Simulation summary

BaMgSi (space group Pnma) | r²SCAN | cell volume V (Z = 4) 333.3 Å³ | volume per atom 27.77 Å³
Tb$_{4}$Se$_{5}$ (space group I4/m) | r²SCAN | cell volume V (Z = 2) 472.9 Å³ | volume per atom 26.27 Å³
Ti$_{2}$Ni$_{4}$CdGa (space group P4/mmm) | r²SCAN | cell volume V (8 atoms) 105.9 Å³
Pd$_{8}$Ge$_{3}$Si (space group Pmm2) | PBEsol | cell volume V 173.3 Å³ | number of formula units Z 1 | volume per atom 14.45 Å³
delta′-NbN (space group P63/mmc) | TPSS | cell volume V (Z = 2) 44.47 Å³
LaCoAl4Ge2 (space group R-3m) | optPBE-vdW | cell volume V (hexagonal axes, 24 atoms) 476.1 Å³
MgHg$_{2}$Zn$_{2}$S$_{5}$ (space group Imm2) | MACE-MPA-0 (machine-learned potential) | cell volume V (20 atoms) 466.7 Å³
NaSn2S4 (space group R-3m) | r²SCAN | cell volume V (hexagonal axes, Z = 3) 484.3 Å³
Ba2MnO3 (space group C2/c) | r2SCAN+U | cell volume V 856.3 Å³ | number of atoms in the cell 48 | volume per atom 17.84 Å³
K3Lu3SeS5 (space group P31m) | CAM-B3LYP | cell volume V (Z = 1) 312.9 Å³
rock-salt ZrN (space group Fm$\bar{3}$m) | RPBE | cell volume V 98.88 Å³ | number of formula units Z 4 | volume per atom 12.36 Å³
BaAg$_{3}$Ge (space group I4mm) | PBEsol | cell volume V (10 atoms) 229.7 Å³ | volume per atom 22.97 Å³